Simulation summary

## half-Heusler ZrIrAs (F-43m)
r2SCAN results
unit-cell volume: 229.4 Å³
number of atoms in the cell: 12

## RbBa3CrTiRu2O12 (Cmme)
r2SCAN results
unit-cell volume (Z = 4): 1003 Å³